First-principles data

r2SCAN run on YCu₃Al₂ in #65 finished: elastic constant (C11) = 202 GPa, elastic constant (C12) = 72.0 GPa, elastic constant (C13) = 57.7 GPa, elastic constant (C22) = 183 GPa, elastic constant (C23) = 77.8 GPa, elastic constant (C33) = 231 GPa
r2SCAN run on Ti₆ON₂ in #162 finished: plasma energy = 3.1 eV, root mean square Fermi speed = 0.27 ×10⁶ m/s, states of both spins at Fermi level = 0.59 per eV per atom, electron phonon coupling lambda = 0.43, transport electron phonon coupling = 0.45, phonon energy below which half of the transport coupling lies = 31 meV
HSE06 run on LaRuGeSi in #11 finished: lowest optical phonon at the zone centre (negative if imaginary) = 78.28 cm⁻¹
r2SCAN run on RbAu₂Pb₂ in #12 finished: plasma frequency = 3.63 eV, rms Fermi velocity = 6.92 ×10⁵ m/s, resistivity times mean free path = 27.7 ×10⁻¹⁶ Ω m², lowest plasma frequency = 2.00 eV, highest plasma frequency = 4.32 eV, resistivity times mean free path along best axis = 19.9 ×10⁻¹⁶ Ω m²
TASK run on Na₂ZnSnO₄ in #7 finished: calculated excess of the least direct gap over the band gap in TASK = 0.00 eV
r2SCAN run on HfZrPd₄Al₂ in #187 finished: volume = 16.9 Å³/atom
r2SCAN+U run on Y₂CoPtO₆ in #14 finished: mean spins with what they induce (Co) = 3 μB
r2SCAN run on ZrZn₇ in #123 finished: states at the Fermi level = 0.28 per eV per atom
r2SCAN run on K₂Se₂O₇ in #5, (021) facet finished: surface energy = 0.18 J/m2
r2SCAN+rVV10 run on LaAg₂Bi₂ in #63 finished: bulk modulus = 65 GPa
MACE-MPA-0 (machine-learned potential) run on In4AlAs3Sb2 in Imm2 finished: bulk modulus = 49 GPa
r2SCAN run on Zn₂Al₂Sn in #139 finished: interband ε2 (3 eV) = 11, interband ε2 (5 eV) = 1.9
r2SCAN+rVV10 shifted to the HSE06 gap run on TbPaSe₄ in #12 finished: refractive index at long wavelengths = 2.59, electronic permittivity = 6.72, refractive index at 589 nm = 2.93, birefringence at long wavelengths = 0.368, birefringence at 589 nm = 0.572, onset of direct absorption at 1 per μm = 2.21 eV
optB88-vdW run on Pd₃Te₈ in #148, uniaxially strained by +1.6% along [0001] finished: density of states within about 0.4 eV of the Fermi level = 0.539 states/eV per atom
HSE03 run on HgTl, (110) film, about 11 Å thick, with Mg for the outermost Hg (remark: doubtful) finished: density of states within about 0.2 eV of the Fermi level = 0.428 states/eV per atom
r2SCAN run on Mg₁₇PtAl₁₁ in #8 finished: resistivity times mean free path along worst axis = 21.3 ×10⁻¹⁶ Ω m²